Simulation summary

compound, space group, functional, unit cell volume (18 atoms) [Å³], volume per atom [Å³]
monoclinic Cu3SeS5, P2/m, r²SCAN+rVV10, 300.6, 16.70